{"compound": "LaCmS₃", "space_group": "Pnma", "method": "r2SCAN", "size of the spin moment μ_S per curium atom with spin-orbit interaction included [μB]": 6.53}
{"compound": "KHg2MnBr8", "space_group": "P-1", "method": "r²SCAN+U+rVV10", "absolute local spin moment on Mn including SOC [μB]": 3.99, "total spin mag. moment incl. SO coupling [μB per formula unit]": 4.01}
{"compound": "KTl₂MnCl₆", "space_group": "P1̄", "method": "r²SCAN+U+rVV10", "absolute local spin moment on Mn including SOC [μB]": 3.75, "total spin mag. moment incl. SO coupling [μB per formula unit]": 4.00}
{"compound": "KCoNpN₃", "space_group": "P1̄", "method": "r2SCAN", "absolute local spin moment on Co including SOC [μB]": 1.24, "absolute local spin moment on Np including SOC [μB]": 1.33}
{"compound": "YCrW₂O₈", "space_group": "P2/c", "method": "r²SCAN+U", "absolute local spin moment on Cr including SOC [μB]": 2.56, "absolute local spin moment on W including SOC [μB]": 0.41, "total spin mag. moment incl. SO coupling [μB per formula unit]": 4.96}
{"compound": "Sr₃Ce₂PaN₆", "space_group": "C2/m", "method": "r2SCAN", "absolute local spin moment on Ce including SOC [μB]": 0.46, "total spin mag. moment incl. SO coupling [μB per formula unit]": 0.98}
{"compound": "Y₂CoAu", "space_group": "Amm2", "method": "r2SCAN", "absolute local spin moment on Co including SOC [μB]": 1.48}
{"compound": "Rb₆OsF₁₂", "space_group": "R3̄", "method": "r2SCAN", "absolute local spin moment on Os including SOC [μB]": 1.38, "absolute local spin moment on F including SOC [μB]": 0.14, "total spin mag. moment incl. SO coupling [μB per formula unit]": 1.91}
{"compound": "RbOsTeO₆", "space_group": "P312", "method": "r2SCAN", "absolute local spin moment on Os including SOC [μB]": 1.24}
{"compound": "Ti₄AlBi₂", "space_group": "I4/mcm", "method": "r2SCAN", "absolute local spin moment on Ti including SOC [μB]": 0.72, "total spin mag. moment incl. SO coupling [μB per formula unit]": 3.81}
{"compound": "ScMn₆Sn₄Ge₂", "space_group": "Amm2", "method": "r2SCAN", "absolute local spin moment on Ge including SOC [μB]": 0.12}
{"compound": "Tl3Ca2UTe6", "space_group": "C2/m", "method": "r²SCAN+rVV10", "absolute local spin moment on U including SOC [μB]": 1.58}
{"compound": "Sr₃PuN₄", "space_group": "Fmm2", "method": "r2SCAN", "absolute local spin moment on Pu including SOC [μB]": 1.88, "absolute local spin moment on N including SOC [μB]": 0.13, "total spin mag. moment incl. SO coupling [μB per formula unit]": 1.86}
{"compound": "MnNpCl₅", "space_group": "C2/c", "method": "r²SCAN+U", "absolute local spin moment on Mn including SOC [μB]": 4.35, "absolute local spin moment on Np including SOC [μB]": 3.58}
{"compound": "CuTa₂O₆ (copper(II) tantalate)", "space_group": "C2/m", "method": "r²SCAN+U", "absolute local spin moment on Cu including SOC [μB]": 0.73}
{"compound": "KPu₄Cl₁₂", "space_group": "Im3̄", "method": "r²SCAN+rVV10", "absolute local spin moment on Pu including SOC [μB]": 4.75, "total spin mag. moment incl. SO coupling [μB per formula unit]": 20.42}